Simulation summary

At the r2SCAN+rVV10 with HSE06 band edges level, F-43m BAs(111)B on Fddd BaAu2P4(011) shows a band offset VBM(BAs) − VBM(BaAu2P4) of -0.05 eV and a band offset CBM(BAs) − CBM(BaAu2P4) of 0.93 eV.